When tetragonal CaCu₂O₄Sr in P4/mmm is calculated with Boltzmann equation in r2SCAN+U (remark: without scattering by spins), the ratio of the best direction's lattice thermal conductivity to the worst's at 300 K by the Boltzmann equation in r2SCAN+U is 2.21, the lattice thermal conductivity in its worst direction at 300 K by the Boltzmann equation in r2SCAN+U is 4.64 W/(m K), the mean lattice thermal conductivity at 300 K by the Boltzmann equation in r2SCAN+U is 8.38 W/(m K) and the mean lattice thermal conductivity in r2SCAN+U at 300 K in grains of 50 nm is 5.7 W/(m K).